Calculated properties

compound; space group; functional; crystallographic density Dx [g/cm³]; E_hull (compound itself excluded from the hull) [meV atom⁻¹]; cohesive energy (E_coh) [eV atom⁻¹]
Pt2SeS; P-4m2; DFT-r2SCAN; 10.34; 23; 4.66